Crystal & Space group & Method & Result \\
\hline
rock-salt cadmium(II) sulfide & Fm3̄m & TPSS & volume of the conventional unit cell 164.8 Å³; number of atoms in the cell 8 \\
cinnabar mercuric telluride & - & DFT-PBE & conventional cell volume 202.5 Å³; number of atoms in the cell 6 \\